First-principles data

amorphous Al₂HfO₅, H on the O site by HSE06 hybrid DFT (remark: this method missed its lab check; a learned potential made the glass; only 2 of 6 sites gave a value) -> trap level σ over sites (vertical transition -1 → 0, energies from Ev) 0.54 eV